First-principles data

HSE06 with spin–orbit coupling gives In0.125Ga0.875As0.875Sb0.125/GaAs on GaAs(001) a band offset VBM(In₀.₁₂₅Ga₀.₈₇₅As₀.₈₇₅Sb₀.₁₂₅) − VBM(GaAs) of 0.261 eV, a computed bandgap of In₀.₁₂₅Ga₀.₈₇₅As₀.₈₇₅Sb₀.₁₂₅ of 0.877 eV and a computed bandgap of GaAs of 1.304 eV.